First-principles data

orthorhombic Ba3SnO [Imma] by r2SCAN+rVV10 → unit cell volume 642.8 Å³, number of atoms in the cell 20
rhombohedral Cs2K2CdAsP [R3m] by WC → unit cell volume (hexagonal axes, Z = 3) 851.2 Å³
monoclinic Ni3Pt8Cu [C2/m] by DFT-r2SCAN → unit cell volume (24 atoms) 334.6 Å³
cubic ScAu4Al [F-43m] by DFT-PBEsol → unit cell volume (Z = 4) 443.8 Å³, volume per atom 18.49 Å³
trigonal Cs2AgRhH6 [P-3m1] by DFT-HSE06 → unit cell volume (10 atoms) 185.3 Å³, volume per atom 18.53 Å³
triclinic Mo2Te3S [P-1] by r2SCAN+D4 → unit cell volume 296.4 Å³, number of formula units Z 2
cubic KH [Fm-3m] by DFT-HSE06 → unit cell volume (8 atoms) 182.5 Å³
orthorhombic Sr2AgAuCu2Si4 [C222] by MACE-MPA-0 (machine-learned potential) → unit cell volume 382.1 Å³, number of formula units Z 2
monoclinic Al3GaSnSb2Te [Cm] by PET-OMAD-S (machine-learned potential) → unit cell volume (Z = 2) 470.1 Å³
trigonal InGa2PAs2 [P3m1] by PET-OMat-S (machine-learned potential) → unit cell volume 148.4 Å³, number of atoms in the cell 6
orthorhombic WMoRuNi [Pmmm] by DFT-HSE06 → unit cell volume (Z = 1) 54.49 Å³
trigonal BaMgAu2In2 [P-3m1] by DFT-HSE06 → unit cell volume (Z = 1) 156.9 Å³
monoclinic ordered Al0.5In0.5Br3 [C2] by rev-vdW-DF2 → unit cell volume (16 atoms) 468.6 Å³
tetragonal HfZrCu2Si4 [P4mm] by DFT-r2SCAN → unit cell volume (8 atoms) 122.2 Å³, volume per atom 15.27 Å³
monoclinic LiTlPu2Te4 [Cm] by r2SCAN+rVV10 → unit cell volume (32 atoms) 1059 Å³, volume per atom 33.08 Å³
tetragonal CaRuSi [P4/nmm] by DFT-r2SCAN → unit cell volume (6 atoms) 119.9 Å³, volume per atom 19.99 Å³